Calculated properties

BiAsO4 (I41/a), -1.5% biaxial strain in the (110) plane, other dimensions held by PET-OMat-S (machine-learned potential) → elastic strain energy 5.500 meV per atom, average in-plane stress (tensile positive) -4.702 GPa
tetragonal Pd2Ti (I4/mmm), +3% strain applied along the [100] axis by vdW-DF2 (remark: doubtful) → elastic strain energy -2.520 meV per atom
rhombohedral Al2InN4Sc (R3m), (0001) in-plane biaxial strain of +1% by DFT (PBEsol) → elastic strain energy 3.091 meV per atom, average in-plane stress (tensile positive) 5.118 GPa
zinc-blende CdTe (F-43m), +1% uniaxial strain along [111], other dimensions held by Stillinger-Weber (force field) → elastic strain energy 0.777 meV per atom, longitudinal stress in uniaxial tension (+) or compression (−) 0.730 GPa
KTlAu2I4 (I222), -3.6% biaxial strain in the (010) plane by r2SCAN meta-GGA → elastic strain energy 5.501 meV per atom, average in-plane stress (tensile positive) -0.638 GPa
monoclinic Ba2LaNbO6 (C2/m), shear strain of +3% between the [010] and [100] directions by r2SCAN meta-GGA → elastic strain energy 1.379 meV per atom, τ 0.997 GPa
tetragonal BeMg2Te5Zn2 (I-4m2), -0.8% strain applied along the [110] axis by DFT (PBEsol) → elastic strain energy 0.241 meV per atom, longitudinal stress in uniaxial tension (+) or compression (−) -0.275 GPa
rhombohedral CdHgSTe (R3m), (0001) in-plane biaxial strain of -2% by Stillinger-Weber (force field) → elastic strain energy 6.538 meV per atom, average in-plane stress (tensile positive) -1.807 GPa
RuGa2 (Fddd), +2% biaxial strain in the (100) plane, other dimensions held by r2SCAN-L → elastic strain energy 10.67 meV per atom, average in-plane stress (tensile positive) 7.051 GPa
Cs2InF5 (P4/mmm), -1.5% biaxial strain in the (001) plane by SevenNet-0 (machine-learned potential) → elastic strain energy 1.022 meV per atom, average in-plane stress (tensile positive) -0.446 GPa
rhombohedral Al2Ga5P3Sb4 (R3m), (0001) in-plane biaxial strain of +3% by vdW-DF2 → elastic strain energy 14.70 meV per atom, average in-plane stress (tensile positive) 2.654 GPa
MgCd3S4 (R3m), -4.5% biaxial strain in the (10-10) plane, other dimensions held by r2SCAN meta-GGA → elastic strain energy 45.70 meV per atom, average in-plane stress (tensile positive) -7.165 GPa
PdCu2Al3 (P4/mmm), -0.8% biaxial strain in the (001) plane by MACE-MPA-0 (machine-learned potential) → elastic strain energy 0.526 meV per atom, average in-plane stress (tensile positive) -0.747 GPa
rhombohedral AsF6Tl (R-3), (11-20) in-plane biaxial strain of +3% by PET-OMat-S (machine-learned potential) → elastic strain energy 1.837 meV per atom, average in-plane stress (tensile positive) 0.519 GPa
Ta3Pd2 (I4/mmm), -1% biaxial strain in the (001) plane by DFT (PBEsol) (remark: doubtful) → elastic strain energy 3.079 meV per atom
Al3N2P (Imm2), +0.8% biaxial strain in the (001) plane by r2SCAN meta-GGA → elastic strain energy 1.086 meV per atom, average in-plane stress (tensile positive) 1.690 GPa